First-principles data

## Fe2TiO5 (space group C2/c)
PBEsol+DMFT results
largest lasting moment of a d shell in the paramagnet: 4.673 μB
largest instantaneous moment of a d shell: 4.704 μB

## Ba6SeS3Br2 (space group C2/m)
r2SCAN+rVV10 results
interband ε2 (0.5 eV): 0.70
interband ε2 (0.75 eV): 0.63
interband ε2 (1 eV): 0.62
interband ε2 (1.25 eV): 0.47
interband ε2 (1.5 eV): 0.29
interband ε2 (2 eV): 0.17